Calculations on Sc3SbSe2Te4 (Pm) with BEEF-vdW yield a unit cell volume of 303.0 Å³, a number of formula units Z of 1 and a volume per atom of 30.30 Å³. With PET-OMAD-S+D3(BJ) (machine-learned potential), we obtain for CBr4 (I-42m) a unit cell volume of 268.0 Å³, a number of formula units Z of 2 and a volume per atom of 26.80 Å³. Calculations on Al6Ga2Ni (P-62m) with r2SCAN meta-GGA yield a unit cell volume of 142.0 Å³, a number of formula units Z of 1 and a volume per atom of 15.78 Å³. Calculations on BiLaBaO4 (Imma) with r2SCAN meta-GGA yield a unit cell volume (Z = 4) of 560.3 Å³. Calculations on Er4Si2O7S3 (I41/amd) with r2SCAN meta-GGA yield a unit cell volume (Z = 8) of 1802 Å³. With MACE-MPA-0 (machine-learned potential), we obtain for AlTa5 (C2/m) a unit cell volume of 213.2 Å³, a number of atoms in the cell of 12 and a volume per atom of 17.76 Å³. With r2SCAN+rVV10, we obtain for GeAs2Te4 (C2/m) a unit cell volume (Z = 2) of 388.8 Å³ and a volume per atom of 27.77 Å³. With PET-OMat-S+D3(BJ) (machine-learned potential), we obtain for AlSc5GaN7 (Cm) a unit cell volume of 296.9 Å³ and a number of formula units Z of 2. With PET-OMAD-S (machine-learned potential), we obtain for GaRu6Ge (P-6m2) a unit cell volume (8 atoms) of 107.9 Å³ and a volume per atom of 13.49 Å³. With r2SCAN meta-GGA, we obtain for Ni7CoB4 (Cmm2) a unit cell volume (Z = 2) of 204.8 Å³. Calculations on MnNa2SbCl (P4/nmm) with r2SCAN+rVV10 yield a unit cell volume (Z = 2) of 240.5 Å³. With DFT (PBEsol), we obtain for LiAs (P21/c) a unit cell volume of 282.6 Å³ and a number of formula units Z of 8. With DFT (PBEsol), we obtain for ordered In0.5Al0.5P (P-4m2) a unit cell volume of 90.97 Å³ and a number of atoms in the cell of 4. With DFT (PBE), we obtain for K3Cs3O2Br2 (Fmmm) a unit cell volume of 1408 Å³ and a number of formula units Z of 4. With r2SCAN+D3(BJ)-ATM, we obtain for AuPtCa2 (Amm2) a unit cell volume (8 atoms) of 188.0 Å³. Calculations on ZrVInC (P-3m1) with r2SCAN+D3(BJ) yield a unit cell volume of 125.4 Å³ and a number of formula units Z of 2.